First-principles data

With MACE-MPA-0 (machine-learned potential), we obtain for Ca3TaTi2O9 (#164) a conventional cell volume (15 atoms) of 183.6 Å³.
Calculations on LaZrNO2 (#51) with PBEsol yield a volume of the conventional unit cell (10 atoms) of 141.7 Å³ and a volume per atom of 14.17 Å³.
With r2SCAN+rVV10, we obtain for Rb3BP2 (#136) a conventional cell volume of 415.4 Å³, a number of atoms in the cell of 12 and a volume per atom of 34.62 Å³.
Calculations on Li3GaAl2O6 (#12) with SevenNet-0 (machine-learned potential) yield a unit cell volume (Z = 2) of 206.2 Å³.
Calculations on H3Cu2O3Br (#166) with SevenNet-l3i5 (machine-learned potential) yield a unit cell volume (hexagonal axes) of 617.7 Å³, a number of formula units Z of 6 and a volume per atom of 11.44 Å³.
With r2SCAN-L, we obtain for TiCoSi (P63mc) a unit cell volume (6 atoms) of 78.79 Å³ and a volume per atom of 13.13 Å³.
Calculations on Cs2CoPd2Se4 (#69) with r2SCAN+rVV10 yield a cell volume V of 1004 Å³, a number of formula units Z of 4 and a volume per atom of 27.90 Å³.
Calculations on LuZnPO (#166) with MACE-MPA-0 (machine-learned potential) yield a unit cell volume (hexagonal axes, 24 atoms) of 384.3 Å³.
With r2SCAN, we obtain for Rh3PdB2 (C2/m) a volume of the conventional unit cell of 291.6 Å³, a number of formula units Z of 4 and a volume per atom of 12.15 Å³.
Calculations on NbPd14Sb (P4/mmm) with r2SCAN yield a cell volume of 245.0 Å³, a number of atoms in the cell of 16 and a volume per atom of 15.31 Å³.
With PET-MAD-S 1.6+D3(BJ) (machine-learned potential), we obtain for GaAl5Sb3As3 (Pm) a cell volume of 307.7 Å³ and a number of atoms in the cell of 12.
With r2SCAN+SOC, we obtain for TiCuAl (#129) a conventional cell volume of 86.66 Å³ and a number of atoms in the cell of 6.